{"compound": "Sc₂Rh₄Ir₂B", "space_group": "I4/mmm, #139", "method": "r²SCAN", "bulk modulus [GPa]": 233}
{"compound": "C₁₀H₉Cl₃IO₄S₄", "space_group": "P1̄, #2", "method": "r2SCAN+rVV10", "electrons per atom (filled shells, C 2p)": 2.7, "band centre from the valence band top (filled shells, C 2p) [eV]": -5.77, "electrons per atom (filled shells, H 1s)": 0.6, "band centre from the valence band top (filled shells, H 1s) [eV]": -6.10, "electrons per atom (filled shells, O 2p)": 4.7, "band centre from the valence band top (filled shells, O 2p) [eV]": -4.38}
{"compound": "TiSn₉O₂₀", "space_group": "C2/m, #12", "system": "neutral oxygen vacancy defect (VO), 4g (0, 0.3, 0), oxygen-rich growth", "method": "r²SCAN", "formation energy [eV]": 4.36}
{"compound": "AgAuF₄", "space_group": "Fddd, #70", "method": "r²SCAN", "vibrational free energy (50 K) [meV/atom]": 42, "vibrational free energy (100 K) [meV/atom]": 37, "vibrational free energy (200 K) [meV/atom]": 18, "vibrational free energy (298 K) [meV/atom]": -11, "vibrational free energy (600 K) [meV/atom]": -140, "vibrational free energy (1000 K) [meV/atom]": -369}
{"compound": "monoclinic ZrO₂", "system": "aluminum–chlorine complex (AlZr–ClO)", "method": "HSE", "remark": "the host may rearrange around Al_Zr–Cl_O(+4)", "metastable transition level above valence band (+4/+3) [eV]": 1.27, "metastable transition level below conduction band (+4/+3) [eV]": 3.94}
{"compound": "SrAuZn3", "space_group": "I4mm", "system": "(101) surface, ending in half a plane of Sr over Zn and Zn", "method": "r²SCAN", "work function [eV]": 2.91}
{"compound": "Ca₄N₂HBr", "space_group": "R3̄m, #166", "method": "r²SCAN", "volume [Å³/atom]": 18.1}
{"compound": "AgMoTeO6", "space_group": "P-31c", "method": "r²SCAN", "bulk over shear modulus": 3.59, "longitudinal sound speed [km/s]": 4.29, "transverse sound speed [km/s]": 1.93, "mean sound speed [km/s]": 2.18, "Debye temperature [K]": 273, "minimum lattice thermal conductivity [W/(m K)]": 0.80}
{"compound": "C₁₀H₁₀N₄O₄S₂", "space_group": "P2₁/c, #14", "method": "r2SCAN+rVV10", "electrons per atom (filled shells, N 2p)": 3.9, "band centre from the valence band top (filled shells, N 2p) [eV]": -6.55, "electrons per atom (filled shells, S 3p)": 3.8, "band centre from the valence band top (filled shells, S 3p) [eV]": -4.25}
{"compound": "ZrTi2W2AlC4", "space_group": "P63/mmc", "system": "(10-11) surface", "method": "r²SCAN", "surface energy [J/m2]": 2.45}
{"compound": "orthorhombic MgSiN2", "space_group": "Pna21", "method": "GGA-PBEsol", "electronic permittivity": 4.42, "lowest optical vibration at Γ [cm⁻¹]": 212, "highest vibration at Γ, with the longitudinal shift [cm⁻¹]": 1011, "polar coupling factor 1/ε∞ − 1/ε0": 0.1129}
{"compound": "Li₄Ag₂PoTe₂", "space_group": "P3̄m1, #164", "method": "r2SCAN+D4 with the gap of HSE06, with independent particles", "film's extinction coefficient k at 248 nm": 1.61, "film's refractive index n at 248 nm": 2.84}
{"compound": "MgIrF₆", "space_group": "R3̄, #148", "method": "r2SCAN and HSE06", "static dielectric constant": 4.6}
{"compound": "TaBeSi", "space_group": "P6₃/mmc, #194", "method": "r²SCAN", "volume [Å³/atom]": 12.7}
{"compound": "K₂MnF₆", "space_group": "Fm3̄m, #225", "method": "r2SCAN+U", "rms displacement along one axis at 0 K (K) [Å]": 0.065, "rms displacement along one axis at 0 K (Mn) [Å]": 0.045, "rms displacement along one axis at 0 K (F) [Å]": 0.074}
{"compound": "Y7S8", "space_group": "Fm-3m", "method": "r²SCAN", "unscreened plasma energy of free electrons [eV]": 4.48, "lowest plasmon [eV]": 2.38, "width of clear window above plasmon [eV]": 1.24, "plasmonic quality −ε1/ε2 at 633 nm": 2.2, "sunlight absorbed by an opaque piece [%]": 37, "daylight through a 10 nm film [%]": 87}
{"compound": "(010)-oriented (NH₄)₃CsSn₄F₁₂ surface", "space_group": "P1, #1", "method": "r²SCAN", "surface energy [J/m2]": 0.14}
{"compound": "Ba₂ZnSe₃", "space_group": "Pnma, #62", "system": "neutral selenium self-interstitial (Seᵢ), 48-atom supercell, referenced to the pure elements", "method": "vdW-DF-cx", "remark": "doubtful: it includes the strain energy of another functional's geometry", "formation energy [eV]": 1.08}
{"compound": "smithsonite (ZnCO₃)", "system": "copper substitutional on zinc (CuZn)", "method": "HSE", "transition level above valence band (+1/0) [eV]": 0.45, "transition level below conduction band (+1/0) [eV]": 5.38, "transition level above valence band (0/-1) [eV]": 3.55, "transition level below conduction band (0/-1) [eV]": 2.27}
{"compound": "ScOsGe", "space_group": "P-62m", "method": "PBEsol + SOC", "resistivity rise at 300 K [% per K]": 0.37, "resistivity at 77 K [μΩ cm]": 15, "resistivity of 8nm wire along best of three axes at 300 K [μΩ cm]": 43, "current weighted mean free path at 300 K [nm]": 3.6, "Drude lifetime at 300 K [fs]": 8.4, "electronic thermal conductivity by Wiedemann Franz at 300 K [W/(m K)]": 7.5}
{"compound": "Ag₃SF", "space_group": "R3, #146", "method": "GGA-PBEsol", "elastic constant C13 [GPa]": 46.81, "elastic constant C33 [GPa]": 67.67, "elastic constant C44 [GPa]": 16.04, "Poisson's ratio (Hill average)": 0.393, "longitudinal speed of sound in a polycrystal [km/s]": 3.365, "transverse speed of sound in a polycrystal [km/s]": 1.415}
{"compound": "KCN₃", "space_group": "P1, #1", "method": "HSE", "calculated least direct gap [eV]": 5.41, "density [g/cm³]": 1.84, "energy above competing phases [meV/atom]": 84}
{"compound": "Y₂InP", "space_group": "R3̄m, #166", "method": "r2SCAN+rVV10", "volume [Å³/atom]": 26.0}
{"compound": "La-terminated La₂SiO₅ (010) (X1 oxyorthosilicate type)/K (110) interface", "method": "r2SCAN+rVV10", "spacing [Å]": 2.16}